DFT results

Q: What does DFT (r2SCAN) give for β-aluminum titanate [Cmcm]?
A: The electron effective mass is 2.90 m_e.

Q: What does hybrid DFT (HSE06) give for ordered SrIn$_{1.5}$Ga$_{0.5}$O$_4$ [R$\bar{3}$m]?
A: The electron effective mass is 0.30 m_e.

Task: estimate the r2SCAN+D3(BJ) result for HgMg2SeSTe [Cm].
Answer: electron effective mass 0.13 m_e

Task: estimate the rVV10 result for As$_4$SeS$_3$Br$_4$ [Cm].
Answer: electron effective mass 0.26 m_e

Q: What does HLE17 give for CaCdSi$_2$O$_6$ [P4/mmm] (superlattice with 1/1 periodicity)?
A: The electron effective mass is 0.69 m_e.

Task: estimate the r2SCAN+rVV10 result for C$_8$H$_7$NO$_2$ [P2$_1$].
Answer: electron effective mass 10.00 m_e

Q: What does EV93 give for Cs$_5$CuSbAs [R3m]?
A: The electron effective mass is 0.50 m_e.

Q: What does hybrid DFT (HSE06) give for Y$_2$TeO$_6$ [I$\bar{4}$2m]?
A: The electron effective mass is 0.65 m_e.

Task: estimate the r2SCAN+rVV10 result for AgPbICl2 [P21/m].
Answer: electron effective mass 0.62 m_e

Task: estimate the DFT (LDA) result for Ba$_2$Mg$_2$Sb$_3$ [C2/m] (remark: doubtful: the gap is so narrow that the bands may be inverted).
Answer: electron effective mass 0.24 m_e

Task: estimate the r2SCAN+rVV10 result for NpBr$_4$F [I4/m].
Answer: electron effective mass 11.00 m_e

Task: estimate the DFT (r2SCAN) result for bismuth niobate (BiNbO$_4$) [I4$_1$/a].
Answer: electron effective mass 1.01 m_e

Task: estimate the r2SCAN+rVV10 result for Sr$_2$Ca$_3$As$_4$ [P2$_1$/c].
Answer: electron effective mass 0.84 m_e

Q: What does r2SCAN+rVV10 give for C$_{13}$H$_{13}$FN$_2$O$_3$ [P$\bar{1}$]?
A: The electron effective mass is 30.00 m_e.

Task: estimate the DFT (r2SCAN) result for BiSbO4 [Cmcm].
Answer: electron effective mass 0.76 m_e

Task: estimate the DFT (r2SCAN) result for Ag$_2$ScGaS$_4$ [I$\bar{4}$].
Answer: electron effective mass 1.10 m_e

Q: What does DFT (r2SCAN) give for Bi6NpO12 [R-3]?
A: The electron effective mass is 5.70 m_e.

Task: estimate the DFT (r2SCAN) result for K$_3$NbO(PO$_4$)$_2$ [P2$_1$/c].
Answer: electron effective mass 2.70 m_e

Q: What does r2SCAN+rVV10 give for SiTeI [C2/m]?
A: The electron effective mass is 0.24 m_e.

Q: What does hybrid DFT (HSE06) give for CaNaAuGeS$_4$ [C2]?
A: The electron effective mass is 0.59 m_e.

Task: estimate the r2SCAN+rVV10 result for C$_{13}$H$_{21}$NaO$_4$ [P1].
Answer: electron effective mass 3.30 m_e

Q: What does r2SCAN+U give for Ac$_2$ScCrO$_6$ [P2$_1$/c]?
A: The electron effective mass is 1.20 m_e.

Task: estimate the DFT (r2SCAN) result for sodium orthoplumbate (Na$_4$PbO$_4$) [P$\bar{1}$].
Answer: electron effective mass 0.45 m_e

Q: What does r2SCAN+U give for V$_2$OF$_4$ [C2/c]?
A: The electron effective mass is 19.00 m_e.